DFT results

Compound	Symmetry	Method	Result
K3NbO8	I-42m	MACE-MPA-0 (machine-learned potential)	cell volume 391.1 Å³; number of formula units Z 2
Al3GaLa2Ni4	P-4m2	HSE06 hybrid DFT	cell volume 175.2 Å³; number of formula units Z 1
B2 RuTi	Pm-3m	DFT (PBE)	cell volume 29.26 Å³; number of formula units Z 1
Al2PSb	Pmc21	DFT-LDA	cell volume 190.8 Å³; number of formula units Z 2; volume per atom 23.85 Å³